First-principles data

Ni3Sn2 by DFT-r2SCAN → relative volume of formation -14.3 %, formation energy (E_form) -128.0 kJ/mol, energy with respect to the most stable combination of other phases -18.5 kJ/mol
Ni2In by DFT-r2SCAN → relative volume of formation -13.8 %, formation energy (E_form) -2.994 kJ/mol, energy with respect to the most stable combination of other phases 39 kJ/mol
co-substituted PtIn2 (Zn on 1/7 Pt sites, Pb on 1/14 In sites) by DFT-r2SCAN → relative volume of formation -2.36 %, formation energy (E_form) -0.500 eV/atom, energy with respect to the most stable combination of other phases 0.021 eV/atom
PtGa2 with Al on 7 of 14 Ga sites by DFT-r2SCAN → relative volume of formation 2.71 %, formation energy (E_form) -0.8054 eV/atom, energy with respect to the most stable combination of other phases 0.0062 eV/atom
co-substituted Au2Al (Pt on 8/16 Au sites, Sn on 4/8 Al sites) by DFT-r2SCAN (remark: it fails the test of stability) → relative volume of formation -5.86 %, formation energy (E_form) -0.3861 eV/atom, energy with respect to the most stable combination of other phases 0.2072 eV/atom
co-substituted PdIn (Co on 1/10 Pd sites, Zn on 5/10 In sites) by DFT-r2SCAN (remark: it fails the test of stability) → relative volume of formation -10.8 %, formation energy (E_form) -0.493 eV/atom, energy with respect to the most stable combination of other phases 0.063 eV/atom
PdSn with 6/12 substitution of Pd atoms by Ni by DFT-r2SCAN → relative volume of formation -9.85 %, formation energy (E_form) -0.3769 eV/atom, energy with respect to the most stable combination of other phases 0.0470 eV/atom
Ni5Al3 with 2/15 substitution of Ni atoms by Au by DFT-r2SCAN → relative volume of formation -8.64 %, formation energy (E_form) -0.5132 eV/atom, energy with respect to the most stable combination of other phases 0.0286 eV/atom
Ni13In9 by DFT-r2SCAN → relative volume of formation -14.6 %, formation energy (E_form) -268 kJ/mol, energy with respect to the most stable combination of other phases 119 kJ/mol, Young's modulus of elasticity 142 GPa, modulus of hydrostatic compression 141 GPa, modulus of rigidity (G) 53 GPa
PdAl with 1/12 substitution of Pd atoms by Zn by DFT-r2SCAN → relative volume of formation -6.17 %, formation energy (E_form) -0.871 eV/atom, energy with respect to the most stable combination of other phases -0.0012 eV/atom
co-substituted Ni2In (Cu on 5/16 Ni sites, Pb on 2/8 In sites) by DFT-r2SCAN (remark: it fails the test of stability) → relative volume of formation -13.8 %, formation energy (E_form) 0.0265 eV/atom, energy with respect to the most stable combination of other phases 0.13 eV/atom
Au4Al with Pt on 6 of 16 Au sites and In on 1 of 4 Al sites by DFT-r2SCAN (remark: it fails the test of stability) → relative volume of formation -2.67 %, formation energy (E_form) -0.324 eV/atom, energy with respect to the most stable combination of other phases 0.12 eV/atom
Au2Al with Cu on 2 of 16 Au sites and In on 2 of 8 Al sites by DFT-r2SCAN → relative volume of formation -3.86 %, formation energy (E_form) -0.260 eV/atom, energy with respect to the most stable combination of other phases 0.023 eV/atom
co-substituted Cu7In3 (Zn on 6/28 Cu sites, Bi on 2/12 In sites) by DFT-r2SCAN (remark: it fails the test of stability) → relative volume of formation -9.04 %, formation energy (E_form) 0.00822 eV/atom, energy with respect to the most stable combination of other phases 0.066 eV/atom
Ni3Sn2 with Au on 6 of 12 Ni sites by DFT-r2SCAN (remark: it fails the test of stability) → relative volume of formation -8.22 %, formation energy (E_form) -0.143 eV/atom, energy with respect to the most stable combination of other phases 0.067 eV/atom
CuSn with 2/10 substitution of Cu atoms by Fe by DFT-r2SCAN → relative volume of formation -4.73 %, formation energy (E_form) -0.00883 eV/atom, energy with respect to the most stable combination of other phases 0.032 eV/atom
Ni13In9 with Zn on 4 of 13 Ni sites by DFT-r2SCAN → relative volume of formation -12.8 %, formation energy (E_form) -0.135 eV/atom, energy with respect to the most stable combination of other phases 0.092 eV/atom
Pt3Zn by DFT-r2SCAN → relative volume of formation -2.00 %, formation energy (E_form) -140.8 kJ/mol, energy with respect to the most stable combination of other phases -18.4 kJ/mol, Young's modulus of elasticity 203 GPa, modulus of hydrostatic compression 235 GPa, modulus of rigidity (G) 75 GPa
Ni3Ga with 2/5 substitution of Ga atoms by Sb by DFT-r2SCAN → relative volume of formation -16.32 %, formation energy (E_form) -0.2127 eV/atom, energy with respect to the most stable combination of other phases 0.0052 eV/atom
co-substituted NiGa5 (Co on 1/4 Ni sites, In on 6/20 Ga sites) by DFT-r2SCAN → relative volume of formation -10.0 %, formation energy (E_form) -0.0934 eV/atom, energy with respect to the most stable combination of other phases 0.073 eV/atom
co-substituted AuSn4 (Ni on 1/4 Au sites, Pb on 5/16 Sn sites) by DFT-r2SCAN → relative volume of formation -0.25 %, formation energy (E_form) -0.0688 eV/atom, energy with respect to the most stable combination of other phases 0.0368 eV/atom
co-substituted Pd3Ga7 (Pt on 2/6 Pd sites, Pb on 4/14 Ga sites) by DFT-r2SCAN (remark: it fails the test of stability) → relative volume of formation -5.87 %, formation energy (E_form) -0.337 eV/atom, energy with respect to the most stable combination of other phases 0.12 eV/atom
co-substituted CuAl (Au on 3/10 Cu sites, Ga on 3/10 Al sites) by DFT-r2SCAN (remark: it fails the test of stability) → relative volume of formation -1.57 %, formation energy (E_form) -0.229 eV/atom, energy with respect to the most stable combination of other phases 0.067 eV/atom
co-substituted Ni3Al4 (Pd on 2/24 Ni sites, Zn on 13/32 Al sites) by DFT-r2SCAN → relative volume of formation -2.68 %, formation energy (E_form) -0.4969 eV/atom, energy with respect to the most stable combination of other phases 0.0508 eV/atom